Calculated properties

Task: estimate the r²SCAN result for MgB2O7H6 (space group P42/n, no. 86).
Answer: bulk modulus K 57 GPa

Q: What does r2SCAN+D4 give for BiPtSb (space group P3m1, no. 156)?
A: The bulk modulus K is 46 GPa.

Task: estimate the r2SCAN+rVV10 result for Bi4SeS2 (space group R-3m, no. 166).
Answer: bulk modulus K 39 GPa

Task: estimate the r2SCAN+rVV10 result for GeSi8C9 (space group P3m1).
Answer: bulk modulus K 226 GPa